Calculated properties

formula & space group & method & result \\
\hline
AgGaSiSe4 & #1 & r2SCAN meta-GGA & unit cell volume (Z = 3) 547.7 Å³ \\
lanthanum magnesium aluminum nitride (La2MgAlN) & #123 & r2SCAN meta-GGA & unit cell volume (Z = 1) 116.3 Å³ \\
barium antimonide (Ba2Sb) & #225 & r2SCAN+D3(BJ) & volume of the conventional unit cell (12 atoms) 551.0 Å³ \\
magnesium zinc telluride (MgZn3Te4) & #121 & HSEsol & cell volume V 467.2 Å³; number of formula units Z 2 \\
ruthenium zirconium nitride (RuZr5N5) & #12 & r2SCAN meta-GGA & unit cell volume (Z = 2) 281.9 Å³ \\
cesium lanthanum yttrium oxide (Cs2LaYO4) & #10 & r2SCAN meta-GGA & volume of the unit cell 158.9 Å³; number of formula units Z 1 \\
Cu3AsTe4 & #42 & r2SCAN meta-GGA & cell volume (32 atoms) 847.6 Å³ \\
scandium aluminum oxide (ScAlO3) & #148 & SevenNet-0 (machine-learned potential) & volume of the conventional unit cell (hexagonal axes, Z = 6) 308.5 Å³ \\
Ca2H3Cl & #164 & GGA-PBEsol & unit cell volume 80.98 Å³; number of atoms in the cell 6 \\
barium scandium vanadium oxide (Ba2ScVO6) & #225 & r2SCAN meta-GGA & unit cell volume 521.2 Å³; number of formula units Z 4 \\
GaNi3 & Pm-3m & GGA-PBEsol & unit cell volume (4 atoms) 43.95 Å³; volume per atom 10.99 Å³ \\
Nb & - & DFT-LDA & volume of the unit cell (2 atoms) 34.02 Å³; volume per atom 17.01 Å³ \\